According to r2SCAN+rVV10, Ba₅Sb₂OS (P4/mmm) (remark: has imaginary modes) has a softest phonon mode frequency (negative if unstable) of -79 cm^-1, a frequency of the highest phonon mode of 395 cm^-1 and a maximum ωLO(Γ) of 279 cm^-1.

At the r2SCAN meta-GGA level, Sr₂SiS₄ (P2₁/m) (remark: has imaginary modes) shows a softest phonon mode frequency (negative if unstable) of -31 cm^-1, a frequency of the highest phonon mode of 573 cm^-1 and a maximum ωLO(Γ) of 573 cm^-1.

At the r2SCAN+rVV10 level, SeS (selenium monosulfide) (C2) (remark: has imaginary modes) shows a softest phonon mode frequency (negative if unstable) of -34 cm^-1, a frequency of the highest phonon mode of 421 cm^-1 and a maximum ωLO(Γ) of 421 cm^-1.

According to r2SCAN meta-GGA, Pb₄Zr₃TiO₁₂ (PZT 75/25) (Cm) (remark: has imaginary modes) has a softest phonon mode frequency (negative if unstable) of -48 cm^-1 and a frequency of the highest phonon mode of 810 cm^-1.

According to r2SCAN+U, TiLiRb₂F₆ (Immm) (remark: has imaginary modes) has a softest phonon mode frequency (negative if unstable) of -223 cm^-1, a frequency of the highest phonon mode of 560 cm^-1 and a maximum ωLO(Γ) of 560 cm^-1.

At the r2SCAN meta-GGA level, Nb₄Ca₃O₁₂F₂ (R-3m) (remark: has imaginary modes) shows a softest phonon mode frequency (negative if unstable) of -124 cm^-1 and a frequency of the highest phonon mode of 895 cm^-1.

According to r2SCAN+rVV10, TiTe2 (R-3m) (remark: has imaginary modes) has a softest phonon mode frequency (negative if unstable) of -15 cm^-1 and a frequency of the highest phonon mode of 275 cm^-1.

According to r2SCAN meta-GGA, MoNa₅O₄N (Cmcm) (remark: has imaginary modes) has a softest phonon mode frequency (negative if unstable) of -40 cm^-1, a frequency of the highest phonon mode of 987 cm^-1 and a maximum ωLO(Γ) of 987 cm^-1.